Calculated properties

crystal & symmetry & theory & isochoric specific heat at 298 K [J/(g K)] \\
\hline
tetragonal BaFScSe$_2$ & P4/mmm, No. 123 & r2SCAN & 0.326 \\